Calculated properties

Crystal, Symmetry, Method, Result
ScGa6As7, R3m, PET-OMat-S+D3(BJ) (machine-learned potential), "unit-cell volume (hexagonal axes, 42 atoms) 991.3 Å³"
Ga3AsS3, Cm, DFT-r2SCAN, volume of the conventional unit cell 316.1 Å³; number of formula units Z 2; volume per atom 22.58 Å³
Si2GeC, P-4m2, DFT (LDA), unit cell volume 58.03 Å³; number of formula units Z 1
ordered CdS0.5Se0.5, R-3m, PET-OMAD-S (machine-learned potential), unit-cell volume (hexagonal axes) 252.4 Å³; number of atoms in the cell 12
Sn2PbSi5, Cmm2, DFT-PBEsol, volume of the unit cell 405.8 Å³; number of formula units Z 2; volume per atom 25.36 Å³
YRh3In2, P-3m1, DFT-r2SCAN, conventional cell volume 104.7 Å³; number of atoms in the cell 6; volume per atom 17.45 Å³
HfVMoGa4, I-4m2, DFT-r2SCAN, unit cell volume (Z = 2) 217.1 Å³; volume per atom 15.51 Å³
BaPd2Zn, Pmmn, DFT-PBEsol, conventional cell volume (Z = 2) 181.0 Å³
Cd2SeTe, R3m, DFT-PBEsol, unit-cell volume (hexagonal axes) 373.9 Å³; number of formula units Z 3
ordered Ta0.5Nb0.5P, Imm2, DFT-r2SCAN, unit cell volume (8 atoms) 126.7 Å³
YPb3, Pm-3m, DFT-r2SCAN, volume of the unit cell 114.8 Å³; number of formula units Z 1
NbRh2Zn, I4/mmm, revTPSS, cell volume V 115.3 Å³; number of formula units Z 2
ZrNbSn, I4/mmm, DFT-PBEsol, cell volume (Z = 4) 248.0 Å³; volume per atom 20.66 Å³
Pt2CoPdNi4Si4, Amm2, DFT-r2SCAN, unit cell volume (Z = 2) 293.1 Å³; volume per atom 12.21 Å³
sodium lanthanum titanate, Amm2, MACE-MPA-0 (machine-learned potential), cell volume V (Z = 2) 239.7 Å³; volume per atom 11.99 Å³
TiTa2Si2Ge4, C2, PET-MAD-S 1.6 (machine-learned potential), unit-cell volume (18 atoms) 274.5 Å³; volume per atom 15.25 Å³
MgPd2Sn, Fm-3m, DFT-PBE, volume of the unit cell (Z = 4) 275.0 Å³; volume per atom 17.19 Å³
Ga5P2Sb3, Imm2, DFT-PBEsol, conventional cell volume 496.2 Å³; number of formula units Z 2
ThNi4Zn, F-43m, DFT-r2SCAN, volume of the conventional unit cell 338.4 Å³; number of atoms in the cell 24
Ba3Sc2(PO4)4, P21/c, DFT-r2SCAN, unit-cell volume 712.5 Å³; number of atoms in the cell 50; volume per atom 14.25 Å³
CsLiTe, Pnma, r2SCAN+SOC, unit cell volume (Z = 4) 483.0 Å³
In(SH)S, P3m1, DFT-r2SCAN, volume of the unit cell (Z = 1) 80.76 Å³
K2HfSi3O9·H2O, P212121, DFT-r2SCAN, unit cell volume 976.3 Å³; number of formula units Z 4
zinc-blende cadmium sulfide, F-43m, PBEsol0, conventional cell volume 197.0 Å³; number of atoms in the cell 8
CsO3Cl, R3m, DFT-PBEsol, unit cell volume (hexagonal axes) 289.3 Å³; number of formula units Z 3
Hg5I2, C2/m, r2SCAN+rVV10, cell volume V (Z = 2) 436.8 Å³
Pb3SnTi2O9, P4/mmm, DFT-PBEsol, unit cell volume (Z = 1) 188.1 Å³; volume per atom 12.54 Å³
YPt4Zn, F-43m, DFT-r2SCAN, unit cell volume 422.2 Å³; number of atoms in the cell 24
Cs2SrTaO4F, P4/nmm, DFT-r2SCAN, unit cell volume 434.3 Å³; number of atoms in the cell 18; volume per atom 24.13 Å³
Ba2Zn2P3, C2/m, r2SCAN+rVV10, volume of the conventional unit cell (Z = 4) 679.8 Å³; volume per atom 24.28 Å³
Ga4Bi3As, I-42m, DFT-r2SCAN, cell volume V 471.2 Å³; number of atoms in the cell 16; volume per atom 29.45 Å³
Ba2ScTaO6, Amm2, MACE-MPA-0 (machine-learned potential), volume of the conventional unit cell (20 atoms) 291.4 Å³